Simulation summary

Compound & Symmetry & Case & experimental value & Method & Remark & Result \\
\hline
tetragonal AgCo2Ti2 & P4/mbm & - & - & r2SCAN with spin–orbit coupling & - & magnetocrystalline anisotropy K 0.21 MJ/m³; magnetocrystalline energy 0.046 meV per magnetic atom \\
rhombohedral ScBaSe2 & R-3m & - & - & r2SCAN+rVV10 & - & ε_2^inter(3 eV) 1.7; ε_2^inter(5 eV) 7.2 \\
Tutton salt Tl2Mg(SeO4)2·6H2O & - & - & - & r2SCAN shifted to the HSE06 gap & - & optical absorption edge at 1 μm⁻¹ (direct transitions only) 5.66 eV; theoretical excess of the optical onset over the energy gap 0.19 eV; optical absorption edge at 10 μm⁻¹ (direct transitions only) 5.84 eV; α_direct at λ = 589 nm 0.00 per μm; photovoltaic efficiency limit of a 0.5 μm film from direct optical transitions 0.0 % \\
orthorhombic Zn2IrSc & Pmmn & - & - & r2SCAN & - & mean imaginary part of the interband dielectric function from 800 to 2500 nm 24 \\
monoclinic SrB2O4 & P21/c & - & - & r2SCAN with spin–orbit coupling & - & energy separation of the spin-split valence bands 0.00 meV; valence-band linear Rashba/Dresselhaus spin-splitting coefficient 0.00 eV Å; CB spin splitting 0.00 meV; spin-splitting coefficient α for conduction electrons 0.00 eV Å \\
Sn4P5 & C2/m & - & - & PBEsol & - & cell volume per atom 21.5 Å3/atom \\
MnP-type SnPd & - & ε_[100] = +1.5%, uniaxial & SnPd (oP8, Pnma): a = 6.13 Å (on the paper's own axes) & r2SCAN & - & cell parameter a 6.242 angstrom; lattice parameter b 3.863 angstrom; c 6.486 angstrom; density ρ 9.561 g/cm3; mean distance to the closest neighbouring atom 2.672 angstrom; shortest Sn–neighbor distance in the first coordination shell 2.672 angstrom \\
tetragonal GeSi2P3 & P4/m & - & - & r2SCAN & - & ΔE_f -0.13 eV/atom \\
rhombohedral Zn12Ni5Ca2 & R-3m & - & - & r2SCAN & - & ΔE_f -0.25 eV/atom \\
monoclinic La2Pd6BSn & C2/m & neutral Kr interstitial (Kr_{i}), supercell size: 30 atoms & - & MVS & - & DOS near E_F (about ±0.4 eV) 0.433 states/eV per atom \\
monoclinic PdTa2Se6 & C2/m & free holes & - & r2SCAN with spin–orbit coupling & The undoped crystal's own electrons and holes change the coefficient by 10 μV/K or more up to 10²⁰ per cm³ at 300 K, up to 10²⁰ at 600 K and up to 10²¹ at 900 K, and the second set's often at heavier doping and lower temperature too. Those values, of which some even have their sign reversed, hang on the overlap, and on giving electrons and holes the same relaxation time. r2SCAN can close a real gap & thermoelectric power (TEP) at 600 K with doping of 1e+18 per cubic centimetre -15 μV/K; thermoelectric power (TEP) at 600 K with doping of 1e+19 per cubic centimetre -15 μV/K; thermoelectric power (TEP) at 600 K with doping of 1e+20 per cubic centimetre -12 μV/K; thermoelectric power (TEP) at 600 K with doping of 1e+21 per cubic centimetre 8 μV/K \\
trigonal Al5NiPt3 & P3m1 & - & - & PET-OMat-S (machine-learned potential) & - & cell volume per atom 17.1 Å3/atom \\
tetragonal PtPd2CaB & P4mm & - & - & r2SCAN & - & number of 4d electrons per palladium atom in filled states 9.3; occupied Pd 4d band center relative to the Fermi level -3.18 eV; number of 5d electrons per platinum atom in filled states 9.1; occupied Pt 5d band center relative to the Fermi level -3.33 eV; number of 2p electrons per boron atom in filled states 2.5; occupied B 2p band center relative to the Fermi level -4.08 eV \\
trigonal NaKCsSb & P-3m1 & [11-20] axis strained by -4.5%, remaining dimensions unchanged & - & HSE06 & - & lowest Γ-point phonon frequency excluding acoustic modes (imaginary reported as negative) 34.99 1/cm \\
hexagonal RhZrGe & P-62m & - & - & r2SCAN & - & ε_2^inter(0.5 eV) 43; ε_2^inter(0.75 eV) 26; ε_2^inter(1 eV) 23; ε_2^inter(1.25 eV) 26; ε_2^inter(1.5 eV) 25; ε_2^inter(2 eV) 19 \\
triclinic C14H4Br10 & P-1 & - & - & r2SCAN+rVV10 & - & m_h* (9° from c) 1.0 m0; effective hole mass along a direction 25° from the a axis 2.4 m0; effective mass of holes at 5° to the ac-plane normal 11 m0 \\
trigonal ScCoAgF6 & P-31c & - & - & r2SCAN+U & - & Θ_CW -0.46 K \\
tetragonal ZnCoMn2N & P4/mmm & - & - & r2SCAN & - & ε_2^inter(3 eV) 11; ε_2^inter(5 eV) 9.3 \\
Li5Ti10B24 & P2/m & - & - & r2SCAN & - & density ρ 3.31 g/cm3; cohesive energy 6.11 eV/atom; density of states at the Fermi level 0.128 per eV per atom \\
(001) orthorhombic NiTaB2 surface & Pnma & top layer B, then Ta & - & r2SCAN & - & shift of the outer B atoms toward the vacuum, relative to the slab midplane -0.04 angstrom \\
monoclinic Ga2Zn5Mg3 & C2/c & - & - & r2SCAN & - & abs. cross section per particle volume (small sphere in water, 400–700 nm) 5.7 μm²/μm³; abs. cross section per particle volume (small sphere in water, 700–1350 nm) 1.5 μm²/μm³ \\
tetragonal Sr5Se4Te & I4/m & - & - & r2SCAN+D4 & doubtful: it includes the strain energy of another functional's geometry & ΔE_f -2.29 eV/atom \\
tetragonal TiMg6Y & P4/mmm & - & - & r2SCAN & - & ρλ product along the least favorable axis 37.0 ×10⁻¹⁶ Ω m² \\
orthorhombic MgGeN2 & - & - & - & TASK & - & theoretical TASK band gap indirectness (E_dir − E_g) 0.00 eV \\